F4LiRu (space group I41md, #109) / r2SCAN / cell volume: 267.4 Å³ / number of atoms in the cell: 24
GeHgMgP4Si (space group I-4, #82) / PBEsol / cell volume: 341.8 Å³ / number of formula units Z: 2 / volume per atom: 21.36 Å³
AuGaSe2 (space group I-42d) / HSE06 / cell volume (Z = 4): 393.4 Å³
BiS5SbSn2 (space group Cmc21, #36) / PBEsol / cell volume (Z = 4): 895.5 Å³
AuFeTe2 (space group P-3m1, #164) / PET-OMat-S (machine-learned potential) / cell volume (4 atoms): 84.89 Å³
LaIn2N3 (space group P-3m1) / PBEsol / cell volume (6 atoms): 85.49 Å³
PbMgSSe (space group R3m) / PBEsol / cell volume (hexagonal axes): 274.4 Å³ / number of atoms in the cell: 12 / volume per atom: 22.87 Å³
HfSb2Se2Sr (space group P4mm, #99) / r2SCAN / cell volume: 154.9 Å³ / number of atoms in the cell: 6 / volume per atom: 25.82 Å³
Al3AsP2 (space group P3m1, #156) / SevenNet-l3i5 (machine-learned potential) / cell volume: 129.6 Å³ / number of atoms in the cell: 6 / volume per atom: 21.59 Å³
O10Y6 (space group C2/m, #12) / r2SCAN / cell volume: 2149 Å³ / number of atoms in the cell: 160 / volume per atom: 13.43 Å³
NiF3 (space group R-3) / r2SCAN / cell volume (hexagonal axes, Z = 6): 253.9 Å³
B2CoNiY (space group I-4m2, #119) / r2SCAN / cell volume (10 atoms): 117.1 Å³
CuPdSn (space group P63/mmc, #194) / r2SCAN / cell volume (Z = 2): 97.68 Å³
stannite CdCu2GeS4 / PBEsol / cell volume: 310.2 Å³ / number of formula units Z: 2
Hf2Mg2Zr (space group I4/mmm, #139) / r2SCAN / cell volume (Z = 2): 223.4 Å³
Hg3La (space group P63/mmc, #194) / r2SCAN / cell volume: 207.6 Å³ / number of formula units Z: 2